First-principles data

According to HISS, L12 Ni3Ge has a calculated VBM–CBM gap of 0.00 eV. At the r2SCAN+D3(BJ) level, SbAsSe4 (P-1) (remark: doubtful) shows a hole effective mass m_h* harmonically averaged over directions of 1.054 m₀. According to r2SCAN+SOC, C6H9NO5S (P2_1) has a band gap E_g including spin-orbit coupling (r2SCAN) of 4.05 eV. According to CHGNet 0.3.0 (machine-learned potential), wurtzite ZnS (P6_3mc) ((11-20)-plane biaxial strain: +3%, cell clamped out of plane) has a strain energy E_s of 17.31 meV per atom and an average of the two in-plane principal stresses (tension taken as positive) of 4.480 GPa. At the DFT-PBEsol level, NaBiSeTe (R3m) shows a n_avg (long-wavelength limit, mean over directions) of 3.538. According to DFT-r2SCAN, La2Ga3Sn3 (Pmmm) has a lanthanum 5d density of states at the Fermi energy per eV per lanthanum atom of 0.40, a lanthanum 4f density of states at the Fermi energy per eV per lanthanum atom of 0.13, a gallium 4s density of states at the Fermi energy per eV per gallium atom of 0.080, a gallium 4p density of states at the Fermi energy per eV per gallium atom of 0.30, a tin 5s density of states at the Fermi energy per eV per tin atom of 0.071 and a tin 5p density of states at the Fermi energy per eV per tin atom of 0.37. At the DFT-r2SCAN level, TaNb2Ru5 (Pbam) shows a density of states at the Fermi energy of 0.36 per eV per atom. At the DFT-r2SCAN level, Ba2ThHfO6 (I4/m) shows a first-neighbor distance r(Hf–O) of 2.10 angstrom, a first-neighbor distance r(Th–O) of 2.30 angstrom and a first-neighbor distance r(Ba–O) of 2.80 angstrom. At the r2SCAN+rVV10 level, cubic NaBr(100) grown on monoclinic Ag2SiS3(001) shows a work of interfacial separation of 0.271 J/m², a shortest distance across the interface of 2.84 angstrom and an interfacial dipole of -0.411 eV. According to DFT-r2SCAN, A15 Ta3Sn has a real part of the dielectric constant at a wavelength of 633 nm of 4.7 and an imaginary part of the dielectric function at 633 nm of 28. According to DFT-r2SCAN, Ni6RhIr (P-6m2) has an abs(m_spin) on Ni (SOC) of 0.92 Bohr magnetons, an abs(m_spin) on Rh (SOC) of 0.99 Bohr magnetons, an abs(m_spin) on Ir (SOC) of 0.84 Bohr magnetons and a total spin moment M_spin with spin–orbit coupling (SOC) of 6.97 μB per formula unit. At the r2SCAN+rVV10 level, LiCaBr3 (P21/m) shows a Br 4p orbital occupancy per atom of 5.7 and a normalized first moment of the occupied Br 4p projected density of states about the VBM of -1.20 eV. According to DFT-r2SCAN, SrPd2Ge (P6_3/mmc) has a Pd 4d orbital occupancy per atom of 9.4, an occupied Pd 4d band centre relative to E_F of -3.25 eV, a Ge 4s orbital occupancy per atom of 1.5, an occupied Ge 4s band centre relative to E_F of -8.99 eV, a Ge 4p orbital occupancy per atom of 3.2 and an occupied Ge 4p band centre relative to E_F of -3.13 eV. According to DFT-r2SCAN, the LaPdTl (0001) surface (P-62m) (La3Pd termination above Pd2Tl3 and, on the other side, Pd2Tl3 termination above La3Pd) has a surface energy averaged over both terminations of 1.08 J/m² and a tensile surface stress averaged over both faces and all in-plane directions of 0.8 N/m. According to DFT-r2SCAN, CaMg2RuH8 (P-3m1) has an average volume of calcium atoms by Bader partitioning of 14.0 Å³, an average volume of magnesium atoms by Bader partitioning of 5.6 Å³, an average volume of ruthenium atoms by Bader partitioning of 17.5 Å³ and an average volume of hydrogen atoms by Bader partitioning of 8.9 Å³. According to r2SCAN+rVV10 with HSE06 band edges, tetragonal AgAuF4(110)/tetragonal BaTiO3(110) has a valence band offset (AgAuF4 relative to BaTiO3) of -0.847 eV and a conduction band offset (AgAuF4 relative to BaTiO3) of -1.83 eV. At the DFT-r2SCAN level, Tc6CoIr3 (P2_1/m) shows a max. atomic moment of 1.16 Bohr magnetons, a saturation magnetization of 0.00 T, a Fermi-level spin polarization magnitude of 0.00 % and a ferromagnetic stabilization energy relative to the lowest competing magnetic order of -10 meV per magnetic atom. According to DFT-r2SCAN, cubic CaTa2O6 has an energy separation ΔE to the next valence band of 0.00 eV. According to r2SCAN+U, LaNiF7 (P2_1/c) has an avg. Bader charge (La) of 2.44 e, an avg. Bader charge (Ni) of 1.93 e and an avg. Bader charge (F) of -0.62 e. According to r2SCAN+rVV10, In2HfI6 (R-3) has an average electron effective mass of 2.50 m₀. At the Stillinger-Weber (force field) level, Hg2Zn2Se3Te (Cm) shows a min. optical phonon freq. at Γ (imag. as negative) of 54.24 cm⁻¹. At the r2SCAN+rVV10 level, Li2Rh2C (P4/mmm) shows a V/N of 12.6 Å3/atom. According to DFT-r2SCAN, La3RhSn5 (P-62m) has an electronic density of states N(E_F) with SO coupling of 0.74 per eV per atom. At the DFT-PBEsol level, Mg2ZnO3 (Cc) (+1.2% biaxial strain in the (001) plane) shows a min. optical phonon freq. at Γ (imag. as negative) of 117.0 cm⁻¹, a ⟨ε_∞⟩ of 3.563 and a n_avg (long-wavelength limit, mean over directions) of 1.887. At the r2SCAN+rVV10 level, Na4BiSb3Te8 (R-3m) shows a hull distance of 1 meV per atom, a cohesive energy of the solid of 2.78 eV per atom, a crystallographic density D_x of 5.58 g cm⁻³ and a ΔE_f with SOC of -0.536 eV per atom. According to DFT-r2SCAN, NaAg2HCl4 (Fmm2) has a hull distance of 50 meV per atom, a cohesive energy of the solid of 2.73 eV per atom and a crystallographic density D_x of 3.68 g cm⁻³. According to DFT-r2SCAN, Sc2HfZnN (P4/mmm) has an E_form of -1.03 eV per atom. According to SevenNet-l3i5 (machine-learned potential), monoclinic AlNbO4 (-1.5% uniaxial strain parallel to [010]) has a V/N of 12.2 Å3/atom. At the DD-r2SCANH level, Ga3BP4 (R3m) (uniaxial [0001] strain of +2%, laterally clamped) shows a calculated minimum vertical band gap of 1.605 eV. At the r2SCAN+rVV10 level, Rb3Au2TlBi2 (Pm) shows a density of states effective mass for electrons of 0.61 m₀, an electron effective density of states (Nc) at 300 K of 1.2e+19 cm^-3, an energy separation to the next conduction band of 0.79 eV, an effective mass of a hole (m*_h) of 0.42 m₀, a hole density-of-states effective mass of 0.44 m₀ and a N_v at 300 K of 7.4e+18 cm^-3. According to r2SCAN with HSE06 band edges, O vacancy in Ta2O5 (Cm) (site 2a at 0.32 0 0.16, in the growth that favours it most) (remark: further charges may be stable) has a defect formation energy at mid-gap of -0.51 eV. According to r2SCAN+SOC, conduction electrons in Ba3Ca2Si2N6 (C2/c) has a thermoelectric power (TEP) at 300 K with doping of 1e+18 per cubic centimetre of -429 μV/K, a thermoelectric power (TEP) at 300 K with doping of 1e+19 per cubic centimetre of -237 μV/K and a thermoelectric power (TEP) at 300 K with doping of 1e+20 per cubic centimetre of -83 μV/K.